First-principles data

Within DFT (r2SCAN), A15 Ta3Sn is found to have a D_calc of 14.82 g/cm^3, an energy relative to the most stable decomposition products of -42 meV/atom, an E_coh per atom of 6.87 eV per atom and an electronic DOS g(E_F) of 1.21 per eV per atom. Nb2Mo2O11 (space group C2/m) was studied in DFT (r2SCAN), where its D_calc equals 4.31 g/cm^3, its E_coh per atom equals 6.07 eV per atom and its electronic DOS g(E_F) equals 0.134 per eV per atom.